Mn3AlC (Pm-3m) by DFT-r2SCAN (remark: doubtful) -> volume of the conventional unit cell (Z = 1) 61.93 Å³, volume per atom 12.39 Å³
As2 Ni1 Te2 Zn1 (Pmn21, #31) by PET-OMat-S (machine-learned potential) (remark: doubtful: it relaxed to a cell whose proportions differ from the given one's by over 8%) -> unit cell volume 313.5 Å³, number of formula units Z 2, volume per atom 26.12 Å³
nickel monoboride (NiB) (Cmcm, #63) by AM05 -> unit cell volume (8 atoms) 62.42 Å³
Mo2 Se1 Te3 (P2/m, #10) by r2SCAN+rVV10 -> cell volume V (12 atoms) 293.3 Å³, volume per atom 24.44 Å³
N3 Na1 Si2 (Cmc21, #36) by DFT-r2SCAN -> unit-cell volume 253.0 Å³, number of formula units Z 4
1T-PtSe2 (P-3m1) by PBE+D3(BJ) -> unit cell volume 59.25 Å³, number of formula units Z 1
ThTlLiSe3 (thorium thallium lithium selenide) (Cmcm, #63) by DFT-PBEsol -> volume of the unit cell (24 atoms) 650.1 Å³
NbW7 intermetallic (Im-3m, #229) by rVV10 -> cell volume V (Z = 2) 264.9 Å³
Sr4SeTeS2 (Cmmm) by r2SCAN+rVV10 -> conventional cell volume (16 atoms) 488.6 Å³
As1 Cu1 Lu1 O1 (P4/nmm, #129) by DFT-r2SCAN -> cell volume 125.8 Å³, number of atoms in the cell 8, volume per atom 15.73 Å³
thallium monosulfide (TlS) (Pnma, #62) by DFT-r2SCAN -> unit cell volume (16 atoms) 478.4 Å³, volume per atom 29.90 Å³
NiRu3Co2 (Amm2) by DFT-PBEsol -> cell volume 142.7 Å³, number of formula units Z 2, volume per atom 11.89 Å³
Ba1 Bi1 Hf1 Na1 O6 (P4/nmm, #129) by SevenNet-0 (machine-learned potential) -> unit-cell volume (20 atoms) 296.7 Å³
rock salt boron phosphide by PET-OMAD-S (machine-learned potential) -> volume of the unit cell 78.48 Å³, number of formula units Z 4, volume per atom 9.810 Å³
As1 Ba1 Cs1 P6 (P21/m, #11) by r2SCAN+rVV10 -> unit-cell volume 558.0 Å³, number of formula units Z 2
Sc3Ni2In intermetallic (P4/mmm, #123) by DFT-r2SCAN -> volume of the conventional unit cell (6 atoms) 107.0 Å³